Calculated properties

With HSE06 hybrid DFT, we obtain for SrMgCu2Cd2 (P-3m1) a unit-cell volume (Z = 1) of 136.5 Å³.